First-principles data

According to DD-RSH-CAM, the Rb self-interstitial in RbS2Y (R-3m) has a transition level above valence band (+1/0) of 4.00 eV and a transition level below conduction band (+1/0) of 0.07 eV.
According to PBE0, C on N's site next to Hf on Al's site in wurtzite AlN (P63mc) has a transition level above valence band (+3/+1) of 0.40 eV, a transition level above valence band (+1/0) of 1.42 eV and a transition level above valence band (0/-1) of 5.97 eV.
At the HSE06 hybrid DFT level, Al on Si's site in La2SiO5 (C2/c) (remark: further charges may be stable) shows a transition level above valence band (+1/-1) of 0.71 eV and a transition level below conduction band (+1/-1) of 5.57 eV.
According to r2SCAN with HSE06 band edges, the Si self-interstitial in MgP2Si (Pna21) has a transition level above valence band (+2/+1) of 1.40 eV, a transition level below conduction band (+2/+1) of 1.15 eV, a transition level above valence band (-1/-2) of 2.23 eV and a transition level below conduction band (-1/-2) of 0.32 eV.